Computed values

| compound | space group | case | method | remark | mean electron mass [electron masses] |
|---|---|---|---|---|---|
| Cl8Li2SnTh | No. 2 | - | r²SCAN+rVV10 | - | 3.20 |
| Ba2OTe | No. 129 | - | GAM | - | 0.41 |
| Ge5S2Te3 | Cm | - | TPSS | - | 0.21 |
| O11Sc2Si4 | No. 2 | at 3 GPa | DFT-LDA | - | 1.42 |
| N4NbO4Ta3 | No. 8 | - | AM05 | doubtful | 0.92 |
| Bi2DyNa3S6 | No. 12 | - | r2SCAN meta-GGA | - | 0.61 |
| AsOSe2Y | No. 129 | - | r²SCAN+rVV10 | - | 0.12 |
| ordered Mg0.75Cd0.25S | No. 215 | - | r2SCAN meta-GGA | - | 0.27 |
| FO2SeTl | No. 11 | - | r²SCAN+rVV10 | - | 1.00 |
| Fe3N5Sr3 | No. 2 | - | r2SCAN meta-GGA | - | 5.80 |
| C13H19N3S2 | No. 2 | - | r²SCAN+rVV10 | - | 5.90 |
| CdMg2S2Te | No. 36 | +4.5% biaxial strain in the (001) plane, other dimensions held | r2SCAN meta-GGA | - | 0.22 |